Computed values

## hexagonal calcia (space group P6_3/mmc, #194)
r²SCAN+rVV10 results
cell volume (12 atoms): 163.9 Å³